When P63/m Nb3S4(10-10) on I-42d AgGaS2(101) is calculated with r2SCAN+rVV10 (remark: this method failed a lab check: work of separation), the ideal work of separation is 1.10 J/m^2.
We ran PBEsol on YbCo₂ (Fd-3m, #227) ((001) in-plane biaxial strain of +1%) and found that its lowest optical phonon frequency at Γ (imaginary shown as negative) is 116.3 1/cm.
We ran vdW-DF-cx+SOC on Mg₄CoIr₃Sn₄ (I-42m, #121) and found that its calculated E_gap is 0.00 eV.
We ran HSE06 on MgSn₂O₃ (Pnma, #62) and found that its calculated direct gap E_g^dir is 2.11 eV, its density is 5.42 g/cc and its energy above the convex hull of competing phases is 109 meV per atom.
We ran r2SCAN with HSE06 band edges on Al at the Hf position (Al_Hf) in Hf₃ZrO₈ (I-42m, #121) (Wyckoff site 2a, x = 0, y = 0, z = 0) and found that its ZPL (e⁻ capture at q = 0) is 5.16 eV, its relaxation energy E_rel (electron capture, initial charge 0) is 1.81 eV, its average phonon energy for electron capture in charge state 0 is 50 meV, its Huang–Rhys factor S (lower bound, electron capture, q = 0) is 36.3, its classical ΔE_b for nonradiative electron capture at charge 0 is 1.55 eV and its vertical emission energy for radiative electron capture by the 0 state is 3.35 eV.
When TiMoS4 (Pm) is calculated with GFN1-xTB (tight binding) (remark: doubtful: it relaxed to a cell whose proportions differ from the given one's by over 8%), the calculated E_gap is 0.00 eV.
We ran r2SCAN+rVV10 on C2H4AgN5O5 (Cc) and found that its second-order elastic constant C11 is 84.6 GPa, its second-order elastic constant C12 is 33.0 GPa, its second-order elastic constant C13 is 8.9 GPa, its second-order elastic constant C22 is 31.1 GPa, its second-order elastic constant C23 is 18.1 GPa and its second-order elastic constant C33 is 34.1 GPa.
When a neutral Si antisite on the Ta site (Si_Ta) (9-fold site) in ditantalum silicide (Pnma, #62) (24-atom host supercell) is calculated with AM05, the DOS near E_F (about ±0.4 eV) is 0.376 states/eV per atom.
We ran r2SCAN on Ca₂Cu₂Ga (C2/c, #15) and found that its Cu 3d orbital occupancy per atom is 9.8, its Cu 3d-band center vs. E_F (occupied states) is -3.07 eV, its Ga 4s orbital occupancy per atom is 1.6, its Ga 4s-band center vs. E_F (occupied states) is -6.17 eV, its Ga 4p orbital occupancy per atom is 3.4 and its Ga 4p-band center vs. E_F (occupied states) is -1.97 eV.
When electron carriers in SrCaLaBiO₆ (Pc, #7) is calculated with r2SCAN + SOC, the Seebeck coefficient S at T = 300 K and doping concentration 1e+18 cm⁻³ is -498 μV K⁻¹, the Seebeck coefficient S at T = 300 K and doping concentration 1e+19 cm⁻³ is -305 μV K⁻¹, the Seebeck coefficient S at T = 300 K and doping concentration 1e+20 cm⁻³ is -149 μV K⁻¹ and the Seebeck coefficient S at T = 300 K and doping concentration 1e+21 cm⁻³ is -61 μV K⁻¹.
When Ba₂Cu₁₂Zn₅ (R-3m, #166) is calculated with r2SCAN, the DOS at the Fermi level is 0.48 per eV per atom.
When 1L-SnS₂ supported on Pb(111) is calculated with r2SCAN+rVV10 with HSE06 band edges (remark: this method failed a lab check: a barrier's change between two contacts, against spectra), the electron injection barrier is 0.163 eV and the hole injection barrier is 2.30 eV.
We ran r2SCAN + SOC on ZnV₂O₂F₈ (P-1, #2) and found that its valence-band spin-splitting energy is 0.00 meV, its linear spin-splitting coefficient for holes is 0.00 eV Å, its spin-splitting energy ΔE (CB) is 0.00 meV and its CB spin-splitting coefficient α is 0.00 eV Å.
We ran HSE06 on Cs2LiRuBr6 (P-3m1) and found that its calculated E_gap is 1.97 eV.
We ran r2SCAN on V₅WRh₂ (Amm2, #38) and found that its saturation magnetization is 0.094 T and its spin polarization at the Fermi level is 64 %.
When MoRu4Al3 (P4/mmm) is calculated with PET-OMAD-S (machine-learned potential), the cell volume per atom is 13.5 Å³/atom.
When electrons in Cs2TeO3 (P321) is calculated with HSE06 + SOC, the Seebeck coefficient S at T = 900 K and doping concentration 1e+18 cm⁻³ is -748 μV K⁻¹, the Seebeck coefficient S at T = 900 K and doping concentration 1e+19 cm⁻³ is -549 μV K⁻¹, the Seebeck coefficient S at T = 900 K and doping concentration 1e+20 cm⁻³ is -352 μV K⁻¹ and the Seebeck coefficient S at T = 900 K and doping concentration 1e+21 cm⁻³ is -159 μV K⁻¹.
When Ti₂RhPtZn₂ (P-6m2, #187) is calculated with r2SCAN, the ΔE_f is -0.64 eV atom⁻¹.
When the (001) face of La₂Mn₂O₃Se₂ (I4/mmm, #139) (top layer half a layer of Se, then Mn₂O, from the bulk band edges) is calculated with r2SCAN, the surface IP is 5.45 eV.
When LaMgFe₂O₆ (P1, #1) is calculated with HSE06, the calculated direct gap E_g^dir is 0.72 eV.
We ran HSE06 + SOC on BaAg₂SiTe₃S (Cm, #8) and found that its thermoelectric power of the undoped crystal at 600 K with density-of-states scattering is 101 μV K⁻¹ and its thermoelectric power of the undoped crystal at 900 K with density-of-states scattering is 75 μV K⁻¹.
We ran r2SCAN+rVV10 on Rb3AcO3 (Imma) and found that its hole effective mass along the a axis is 1.4 m_0, its hole effective mass along b is 1.9 m_0 and its hole effective mass along c is 41 m_0.
When a neutral La vacancy (8-fold site) in La3Au8Al3 (P-1) (28-atom cell, from the pure elements) is calculated with PET-OMat-S (machine-learned potential), the defect formation energy is 3.07 eV.
We ran r2SCAN + SOC on KTl2AuO2 (Pnnm) and found that its valence-band spin-splitting energy is 0.00 meV, its linear spin-splitting coefficient for holes is 0.00 eV Å, its spin-splitting energy ΔE (CB) is 0.00 meV and its CB spin-splitting coefficient α is 0.00 eV Å.
When Si2C3 (Imma) (+0.8% biaxial strain in the (010) plane) is calculated with MS1 (remark: doubtful: the k-mesh, or the interpolation on it, may be too coarse), the DOS near E_F (about ±0.2 eV) is 0.197 states/eV per atom.
When electron carriers in Zn₂SeS (R3m, #160) is calculated with HSE06 + SOC, the peak thermoelectric power factor per relaxation time at 300 K is 1.7 ×10¹⁰ W/(m K² s), the peak thermoelectric power factor per relaxation time at 600 K is 4.6 ×10¹⁰ W/(m K² s) and the peak thermoelectric power factor per relaxation time at 900 K is 8.2 ×10¹⁰ W/(m K² s).
We ran derived from G₀W₀@HSE06 on As₄TeO₁₃ (Imma, #74) (start: HSE06) and found that its E_g(G0W0) − E_g(HSE06) is 1.58 eV.
We ran PBEsol on the (010) face of Pb₃SSe₂ (P2₁/m, #11) (film 6.4 angstroms in thickness) and found that its surface energy is 0.51 J/m^2.
When lanthanum fluorosulfide (P4/nmm, #129) is calculated with r2SCAN + SOC, the thermoelectric power of the undoped crystal at 900 K is -576 μV K⁻¹.
We ran r2SCAN+rVV10 on Cs₂VSe₂S (C2/m, #12) and found that its effective mass of electrons at an angle of 22° to the normal of the ab plane is 2.0 m_0, its m_e* along [10−1] is 4.6 m_0 and its electron m* (∥ b) is 12 m_0.
When CaYRh₄ (F-43m, #216) is calculated with PBEsol, the largest normal-mode wavenumber at the simulation cell's Brillouin-zone center is 272.4 1/cm, the Poisson's ratio (Voigt–Reuss–Hill average) is 0.318, the polycrystalline longitudinal sound velocity is 5.314 km s⁻¹, the aggregate shear-wave velocity V_S is 2.746 km s⁻¹ and the Debye temperature (elastic) is 354.7 K.
When iron(II) telluride (Cmcm, #63) is calculated with PBEsol, the density is 9.108 g/cc, the mean distance to the closest neighbouring atom is 2.574 Å, the lattice parameter a is 3.826 Å, the unit-cell edge length b is 6.649 Å, the c-axis length is 5.259 Å and the mean distance between the iron site and the 8 closest atoms is 2.588 Å. In the lab, FeTe (P4/nmm) shows a density of 6.8 g/cm³.